1. Sc6BiO12 (space group R-3): DFT-PBEsol unit cell volume (hexagonal axes) 663.8 Å³, number of atoms in the cell 57
2. Ta3Co4Si4 (space group Immm): DFT-r2SCAN volume of the unit cell (22 atoms) 280.9 Å³
3. CuB5S4 (space group I-4): DFT-r2SCAN volume of the unit cell (20 atoms) 233.8 Å³
4. ThPt2B2C (space group I4/mmm): DFT-r2SCAN unit-cell volume 159.8 Å³, number of atoms in the cell 12
5. K2CuSb (space group Cmcm): r2SCAN+rVV10 unit-cell volume 506.6 Å³, number of formula units Z 4
6. U2Ti (space group P6/mmm): DFT-PBEsol conventional cell volume (Z = 1) 52.65 Å³
7. TiRhCu4 (space group F-43m): WC unit-cell volume (Z = 4) 297.6 Å³
8. CsZn2BO3Cl2 (space group R32): SevenNet-l3i5 (machine-learned potential) unit cell volume (hexagonal axes) 655.2 Å³, number of atoms in the cell 27, volume per atom 24.27 Å³
9. NbRuSi (space group Pnma): PET-OMat-S (machine-learned potential) unit cell volume 180.1 Å³, number of atoms in the cell 12
10. Ta5Rh (space group P4/mmm): DFT-PBEsol unit cell volume 101.6 Å³, number of atoms in the cell 6
11. TiRuO3 (space group R3c): DFT-PBEsol unit-cell volume (hexagonal axes, 30 atoms) 300.0 Å³, volume per atom 10.00 Å³
12. Sr2Cu2Ag (space group Immm): DFT-r2SCAN unit cell volume 241.0 Å³, number of formula units Z 2, volume per atom 24.10 Å³
13. K3BrI2 (space group P-3m1): DFT-HSE06 unit cell volume (6 atoms) 255.7 Å³
14. CuTiF6 (space group P-1): r2SCAN+U+rVV10 unit cell volume 96.16 Å³, number of atoms in the cell 8
15. Ni3SbSn2 (space group P6/mmm): DFT-r2SCAN unit cell volume (6 atoms) 102.8 Å³
16. Ba2PdCl6 (space group P2_1/c): r2SCAN+rVV10 unit-cell volume 501.1 Å³, number of atoms in the cell 18
17. CsCo2MnBr8 (space group R-3): r2SCAN+U+rVV10 conventional cell volume (hexagonal axes) 1066 Å³, number of atoms in the cell 36
18. TiVO4 (space group Pmn2_1): DFT-r2SCAN unit cell volume (Z = 2) 121.7 Å³
19. La6Ru2Zn (space group C2/m): DFT-PBEsol cell volume 474.5 Å³, number of formula units Z 2
20. Cu2ZnSnTeSe3 (space group Cm): DFT-r2SCAN cell volume 390.9 Å³, number of formula units Z 2
21. FeF2 (space group Pbcn): r2SCAN+U volume of the unit cell (Z = 4) 146.5 Å³
22. PoI (space group C2/m): r2SCAN+rVV10 unit cell volume 656.6 Å³, number of atoms in the cell 16, volume per atom 41.04 Å³
23. Na2CdTe2 (space group Ibam): DFT-r2SCAN unit cell volume 630.8 Å³, number of formula units Z 4, volume per atom 31.54 Å³
24. Pb2SnTiO6 (space group Pmm2): SevenNet-l3i5+D3(BJ) (machine-learned potential) conventional cell volume 133.7 Å³, number of formula units Z 1, volume per atom 13.37 Å³
25. TbTl9 (space group Cmmm): DFT-r2SCAN unit cell volume 574.4 Å³, number of atoms in the cell 20, volume per atom 28.72 Å³
26. MgBi2O6 (space group P4_2/mnm): PET-OMat-S (machine-learned potential) unit cell volume (18 atoms) 241.7 Å³
27. cubic cesium cadmium bromide: r2SCAN+rVV10 unit cell volume (5 atoms) 165.9 Å³
28. GaGeSe (space group P-3m1): r2SCAN+D4 volume of the unit cell (Z = 2) 144.8 Å³
29. CsNpCuS3 (space group Cmcm): DFT (LDA) unit cell volume 572.7 Å³, number of formula units Z 4
30. FePd3 (space group P4/mmm): DFT-r2SCAN conventional cell volume (4 atoms) 57.36 Å³
31. LaAgSi2 (space group Cmcm): DFT-PBEsol volume of the unit cell (16 atoms) 316.0 Å³
32. La2NiAl4Ge2 (space group I4/mmm): DFT-PBEsol volume of the unit cell 354.8 Å³, number of atoms in the cell 18, volume per atom 19.71 Å³